CsRb4CuO2Se (space group P4/mmm) was studied in r2SCAN+rVV10 shifted to the HSE06 gap, where its ordinary-ray index of refraction at a wavelength of 589 nm equals 1.84 and its real part of the refractive index for E ∥ c at 589 nm equals 1.89. Within r2SCAN meta-GGA, Hf3Pd12Au (space group P4/mmm, tetragonal) is found to have a mean atomic volume of 15.8 Å³ per atom. Within r2SCAN+rVV10, C32H16Cl2N8Sn (space group P-1, triclinic) is found to have a C–H nearest-neighbor distance of 1.08 Å, a C–N nearest-neighbor distance of 1.33 Å, a C–C nearest-neighbor distance of 1.38 Å, a Sn–N nearest-neighbor distance of 2.05 Å and a Sn–Cl nearest-neighbor distance of 2.47 Å. Within r2SCAN meta-GGA, Ba12PtAu6 (space group R-3, rhombohedral) is found to have a bulk modulus K of 21 GPa. Within r2SCAN+U, Y2CrVO8 (space group F222, orthorhombic) is found to have a Curie temperature of 4.9 K, a mean-field transition temperature TMF of 6.3 K, a ΘCW of 6.3 K, a bandwidth of the spin-wave dispersion of 5.6 meV, a spin-wave stiffness constant D of 19 meV Å² and an exchange stiffness coefficient of 0.05 pJ/m. La2Mg16Al (space group R3m, rhombohedral) was studied in r2SCAN meta-GGA, where its E_form equals -0.09 eV atom⁻¹. MoIrCuAl3 (space group P2/m, monoclinic) was studied in HSE06 hybrid DFT, where its theoretical E_gap equals 0.00 eV. IrAsP (space group P2_1, monoclinic) was studied in r2SCAN meta-GGA, where its effective hole mass along a direction tilted 18° from the normal to the b–c plane equals 1.2 mₑ and its hole effective mass perpendicular to that direction equals 0.27 mₑ.